DFT results

orthorhombic Ag3Sn (001)/trigonal Sm2O2Se (01-11)
functional: r2SCAN+rVV10
remark: this method failed a lab check: work of separation
work of separation W_sep: 0.68 J/m2

P42/mnm MgF2(101) on Pa-3 SrN2O6(111), fit 2
functional: r2SCAN+rVV10
work of separation W_sep: 0.589 J/m2
shortest nearest-neighbor distance across the interface: 2.02 Å
interface dipole (ID): -1.00 eV

trigonal La2O3 (0001)/rhombohedral RbNdSe2 (0001)
functional: r2SCAN+rVV10
work of separation W_sep: 0.18 J/m2
shortest nearest-neighbor distance across the interface: 2.99 Å
interface dipole (ID): 0.20 eV

In(101) on Ta-ended Ta2AlC(0001) (211 MAX structure)
functional: r2SCAN+rVV10
work of separation W_sep: 3.13 J/m2
min(W_sep, 2γ_metal): 1.03 J/m2
wetting angle θ: 0 °
metal–substrate distance: 2.40 Å